Calculated properties

When Cu₃AgI₄ (P4̄3m) is calculated with WC, the cell volume V (Z = 1) is 224.1 Å³.

We ran r2SCAN on SrV₂O₆ (C2/m) and found that its cell volume V (18 atoms) is 234.4 Å³.

When Fe₂B₂O₅ (P1̄) is calculated with r²SCAN+U, the cell volume V (Z = 2) is 182.3 Å³ and the volume per atom is 10.13 Å³.

When Ta₃VRh₄ (I4/mmm) is calculated with PBEsol, the cell volume V is 237.9 Å³, the number of formula units Z is 2 and the volume per atom is 14.87 Å³.

We ran r2SCAN on Ca2P2O7 (C2/m) and found that its cell volume V is 287.6 Å³ and its number of atoms in the cell is 22.

We ran r2SCAN on NaLiB₂C₂ (P6̄m2) and found that its cell volume V is 203.9 Å³ and its number of atoms in the cell is 24.

When orthorhombic PdGe is calculated with LDA, the cell volume V is 123.4 Å³ and the number of atoms in the cell is 8.

We ran PBE0 on In₂GaAlP₃Sb (Cm) and found that its cell volume V is 398.1 Å³, its number of formula units Z is 2 and its volume per atom is 24.88 Å³.

We ran MACE-MPA-0 (machine-learned potential) on BaSbO₃ (R3̄) and found that its cell volume V (hexagonal axes) is 478.9 Å³ and its number of formula units Z is 6.

We ran r²SCAN+rVV10 on CoIn₂Se₄ (I4̄2m) and found that its cell volume V is 373.5 Å³, its number of atoms in the cell is 14 and its volume per atom is 26.68 Å³.

We ran r2SCAN on Ce₃Cu₃Ge₂Si (P6̄2m) and found that its cell volume V is 187.5 Å³, its number of formula units Z is 1 and its volume per atom is 20.83 Å³.

When LiScSTe (Cc) is calculated with vdW-DF3-opt1, the cell volume V (Z = 4) is 431.9 Å³.

When InGa₃Al₂P₆ (P3m1) is calculated with PBEsol, the cell volume V is 252.6 Å³ and the number of formula units Z is 1.

We ran PBEsol on WMoO₆ (P2₁) and found that its cell volume V is 218.8 Å³ and its number of formula units Z is 2.

We ran PBEsol on Fe₂NiAl₃ (P3̄m1) and found that its cell volume V (Z = 1) is 68.78 Å³ and its volume per atom is 11.46 Å³.

We ran PBE+D3(BJ) on HfCl₄ (P2/c) and found that its cell volume V (10 atoms) is 272.8 Å³.